First-principles data

Compound & Symmetry & Theory & Result \\
\hline
In4GaPSb4 & R3m & hybrid DFT (HSE06) & volume of the conventional unit cell (hexagonal axes) 963.6 Å³; number of formula units Z 3 \\
rhombohedral Pb2 S1 Te1 & R-3m & MACE-MPA-0 (machine-learned potential) & volume of the conventional unit cell (hexagonal axes) 375.3 Å³; number of formula units Z 3 \\
trigonal Mo1 Pd1 Te4 & P-3m1 & rev-vdW-DF2 & volume of the conventional unit cell (Z = 1) 152.8 Å³ \\
orthorhombic Al1 As1 Bi3 Ga3 & Pmm2 & DFT (PBEsol) & volume of the conventional unit cell 234.0 Å³; number of formula units Z 1 \\
ScNbCo4 & F-43m & DFT (r2SCAN) & volume of the conventional unit cell (Z = 4) 317.3 Å³ \\
scheelite-type KReO4 & - & DFT (r2SCAN) & volume of the conventional unit cell (24 atoms) 405.8 Å³ \\
orthorhombic Br8 Mo1 Na3 & C222 & r2SCAN+U+rVV10 & volume of the conventional unit cell 715.9 Å³; number of formula units Z 2; volume per atom 29.83 Å³ \\
trigonal Ge3 Pt2 Si1 & P3m1 & DFT (PBEsol) & volume of the conventional unit cell 127.5 Å³; number of formula units Z 1 \\